Calculated properties

DFT-HSE06 gives Lu on Hf's site next to Sr on Hf's site in monoclinic HfO2 (P21/c) (remark: the host may rearrange around Lu_Hf–Sr_Hf(+2); the host may rearrange around Sr_Hf(+2)) a pairing energy (isolated defects minus complex) for (Lu_{Hf}–Sr_{Hf})^{2+} formed from Lu_{Hf}^{0} + Sr_{Hf}^{2+} of 0.27 eV.